First-principles data

r²SCAN run on wakefieldite (YVO₄) finished: volume of the conventional unit cell (Z = 4) = 320.1 Å³
PBEsol run on tetragonal Cd₂SSe [P4/mmm, No. 123] finished: volume of the conventional unit cell = 83.66 Å³, number of atoms in the cell = 4
MACE-MPA-0 (machine-learned potential) run on Fe4As5O13 [P-1] (remark: not the ground state) finished: volume of the conventional unit cell = 654.8 Å³, number of atoms in the cell = 44
r²SCAN run on monoclinic MgCr₂O₇ [C2, No. 5] finished: volume of the conventional unit cell (Z = 2) = 276.2 Å³
r²SCAN run on monoclinic Mg₂H(BH₄)₃ [C2, No. 5] finished: volume of the conventional unit cell = 536.8 Å³, number of atoms in the cell = 36, volume per atom = 14.91 Å³
r²SCAN run on orthorhombic K₂Cu₂HfTe₄ [C222, No. 21] finished: volume of the conventional unit cell (18 atoms) = 550.6 Å³, volume per atom = 30.59 Å³
MACE-MPA-0 (machine-learned potential) run on HfZrTiN3 [P3m1] finished: volume of the conventional unit cell = 67.16 Å³, number of formula units Z = 1
r2SCAN+rVV10 run on orthorhombic NiCu₂ZnSb₂ [I2₁2₁2₁, No. 24] finished: volume of the conventional unit cell = 405.4 Å³, number of atoms in the cell = 24
PET-OMat-S (machine-learned potential) run on TaVH [Cm] finished: volume of the conventional unit cell (6 atoms) = 68.45 Å³, volume per atom = 11.41 Å³
SevenNet-0 (machine-learned potential) run on ZrTiO4 [Pmn21] finished: volume of the conventional unit cell (12 atoms) = 234.9 Å³
CHGNet 0.3.0 (machine-learned potential) run on Ga4CN2O [I-42m] finished: volume of the conventional unit cell = 194.5 Å³, number of formula units Z = 2
PET-OMat-S (machine-learned potential) run on monoclinic BaSn₂O₃ [C2/c, No. 15] finished: volume of the conventional unit cell = 521.4 Å³, number of atoms in the cell = 24, volume per atom = 21.72 Å³
LDA run on CuAu-I ordered InGaAs2 [P-4m2] finished: volume of the conventional unit cell = 99.42 Å³, number of formula units Z = 1
PBE run on HfZrNi6 [P-6m2] finished: volume of the conventional unit cell = 104.6 Å³, number of atoms in the cell = 8, volume per atom = 13.07 Å³
r²SCAN run on tetragonal Nb₄ZnSi [P4/mcc, No. 124] finished: volume of the conventional unit cell (Z = 2) = 197.9 Å³
HSE06 run on trigonal AgAlS₂ [P3m1, No. 156] finished: volume of the conventional unit cell = 73.42 Å³, number of formula units Z = 1